compound & space group & system & theory & remark & result \\
\hline
2H-WSe2 & P63/mmc & interstitial Zn & r2SCAN+rVV10 with HSE06 band edges & further charges may be stable & zero-phonon energy for hole capture at a centre of charge 0 0.79 eV; relaxation energy for hole capture in charge state 0 0.03 eV; emission peak energy for radiative hole capture in charge state 0 0.76 eV; full width at half maximum of the emission band at room temperature for hole capture at charge 0 0.10 eV \\
ABW-type AlCsSiO4 & - & positive charge carriers (holes) & HSE06 with spin–orbit coupling & - & Seebeck coefficient S at room temperature and doping concentration 1e+18 cm⁻³ 727 μV K⁻¹; Seebeck coefficient S at room temperature and doping concentration 1e+19 cm⁻³ 529 μV K⁻¹; Seebeck coefficient S at room temperature and doping concentration 1e+20 cm⁻³ 335 μV K⁻¹; Seebeck coefficient S at room temperature and doping concentration 1e+21 cm⁻³ 158 μV K⁻¹ \\
monoclinic OsHoSr2O6 & C2/m, monoclinic & - & DFT-r2SCAN & - & abs(ms) on Os (SOC, no 4f moments) 1.33 μB \\
monoclinic Sn2Au4Sb & P2_1/m, monoclinic & - & DFT-HSE06 & - & electronic DOS in a window of about ±0.4 eV centered on the Fermi energy 0.362 states/eV per atom \\
orthorhombic Ru2LaB6 & Immm, orthorhombic & - & DFT-r2SCAN & - & occupation n_5d per La atom 2.0; barycentre of the filled part of the La 5d band referenced to the Fermi energy -4.15 eV; occupation n_4f per La atom 0.3; barycentre of the filled part of the La 4f band referenced to the Fermi energy -1.80 eV; occupation n_4d per Ru atom 7.0; barycentre of the filled part of the Ru 4d band referenced to the Fermi energy -3.58 eV \\
tetragonal niobium(IV) fluoride & I4/mmm, tetragonal & +3% biaxial strain in the (001) plane & r2SCAN+D3(BJ) & - & volume per atom 13.9 Å³ per atom \\
SnTiO3 & P21/m & - & HSE06+BSE & - & exciton binding energy (lowest direct state) 0.449 eV; first bright exciton energy EX 2.809 eV; n at 589 nm including e–h interaction 2.561 \\
orthorhombic Ga5Cu3Y2 & Ibam, orthorhombic & - & DFT-r2SCAN & - & mean energy for a set of vacant lattice sites 1.30 eV \\
Zn3Fe2SiS8 & P-4 & (001) surface & DFT-r2SCAN & - & specific surface energy 0.58 J m-2 \\
cubic CoCa4 & Pm-3m, cubic & - & DFT-r2SCAN & - & unit-cell edge length a 5.533 Å; density 2.150 g/cc; mean NN distance 2.996 Å; average distance between Co and its 6 nearest neighbours 2.766 Å \\
orthorhombic Ga4RhBa & Pmma, orthorhombic & - & DFT-r2SCAN & - & reflectance at 450 nm 52 %; reflectance at 550 nm 51 %; reflectance at 633 nm 50 %; reflectance at 650 nm 51 % \\
tetragonal Ir9Ta2Ti & P4/mmm, tetragonal & - & DFT-r2SCAN & - & absorptive part of the interband relative permittivity at 3 eV 38; absorptive part of the interband relative permittivity at 5 eV 13 \\